First-principles data

We ran DFT (r2SCAN) on Ce12Re5C15 (P-62m) and found that its total m_s (with SOC) is 10.18 μB per formula unit. When La6RhAu2 (P21/c) is calculated with DFT (r2SCAN), the total m_s (with SOC) is 0.61 μB per formula unit. We ran DFT (r2SCAN) on Ac3PN5 (I4/mcm) and found that its total m_s (with SOC) is 0.96 μB per formula unit.